Calculated properties

KFeTiS3 (Cmcm) was studied in DFT-r2SCAN, where its ⟨V_Bader⟩(K) equals 20.3 Å³, its ⟨V_Bader⟩(Fe) equals 11.3 Å³, its ⟨V_Bader⟩(Ti) equals 9.7 Å³ and its ⟨V_Bader⟩(S) equals 27.2 Å³.

melilite-type Pr2Be2GeO7 was studied in DFT-r2SCAN (remark: signs depend on the cell's orientation), where its electronic contribution to the Pockels coefficient r63 equals -0.13 pm/V and its electronic contribution to the Pockels coefficient r41 equals -0.14 pm/V.